When cubic Eu1 Po1 in Fm-3m, cubic is calculated with WC, the net moment is 6.99 μB/formula unit.
When FeTi2Ge2 in P4/mbm is calculated with GAM (remark: doubtful: it relaxed to a cell whose proportions differ from the given one's by over 8%; other calculations of this phase find no net moment), the net moment is 2.25 μB/formula unit.
We ran rVV10 on triclinic Cu1 O3 Se1 in P-1, triclinic (remark: not the ground state) and found that its net moment is 0.99 μB/formula unit.
When CaFeN in P4/mmm is calculated with r²SCAN, the net moment is 0.00 μB/formula unit.
When NbSi in Cmcm is calculated with r²SCAN, the net moment is 0.00 μB/formula unit.
When La2NiSiO6 in P-1 is calculated with GGA-PBE (remark: another spin order may be lower), the net moment is 2.0 μB/formula unit.
We ran r²SCAN on monoclinic Hf4 Na1 P7 U2 in C2/m, monoclinic (remark: the magnetic order is undecided) and found that its net moment is 1.55 μB/formula unit.
We ran GGA-PBE on bixbyite-type V2O3 (remark: other calculations of this phase find no net moment) and found that its net moment is 4.00 μB/formula unit.
We ran r2SCAN+U on Co2GeO4 in R-3m and found that its net moment is 0.00 μB/formula unit.
When K2Be3SiAs4 in C222 is calculated with GGA-PBE, the net moment is 0.00 μB/formula unit.
When AlB2-type CrB2 is calculated with HSE (remark: other calculations of this phase find no net moment), the net moment is 2.34 μB/formula unit.
When cubic Ba6 Np1 O8 in Fm-3m, cubic is calculated with r²SCAN, the net moment is 0.00 μB/formula unit.